PET-OMAD, harmonic, at constant volume, on a structure that the potential relaxed and DFT didn't run on Ba2Ru2B2H in P-4m2 finished: MLIP harmonic CV(298 K) = 137.2 J/(mol K)